1. tetragonal ordered Hf₀.₅Ti₁.₅MoPt (space group I4mm, #107): rev-vdW-DF2 unit-cell volume (16 atoms) 258.2 Å³